Computed values

- Rh1 Zr1 [Cmcm, no. 63]: r2SCAN CIELAB lightness 76, a* value 0.00, CIE b* 7, chroma C* 7
- Al6 Ga5 [C2/m, no. 12]: r2SCAN CIELAB lightness 96, a* value 0.00, CIE b* 0.00, chroma C* 0.00
- AgAu3 [Cmmm]: r2SCAN CIELAB lightness 87, a* value 10, CIE b* 32, chroma C* 33
- Co2NiSi2 [Pmma]: r2SCAN CIELAB lightness 78, a* value 1, CIE b* 11, chroma C* 11
- C2 N2 Ta1 Zr3 [R-3m, no. 166]: r2SCAN CIELAB lightness 79, a* value 11, CIE b* 53, chroma C* 54
- SrPdPtIn2 [P4/nmm]: r2SCAN CIELAB lightness 84, a* value -4, CIE b* 13, chroma C* 14
- Ca2 Pd3 Si5 [Ibam, no. 72]: r2SCAN CIELAB lightness 76, a* value 2, CIE b* 7, chroma C* 7
- Ag1 Al1 La1 Y1 [F-43m, no. 216]: r2SCAN CIELAB lightness 76, a* value 2, CIE b* -2, chroma C* 3
- Ag1 Ba2 Ge3 Zn4 [P-4m2, no. 115]: r2SCAN CIELAB lightness 79, a* value -2, CIE b* 1, chroma C* 2
- Ag1 Cu1 Rh1 Zn1 [F-43m, no. 216]: r2SCAN CIELAB lightness 77, a* value 5, CIE b* 1, chroma C* 5
- Ga1 Ir1 Ti1 [P-62m, no. 189]: r2SCAN CIELAB lightness 80, a* value -2, CIE b* 2, chroma C* 3
- Ir1 Rh5 Ta6 [Immm, no. 71]: r2SCAN CIELAB lightness 79, a* value -4, CIE b* -2, chroma C* 5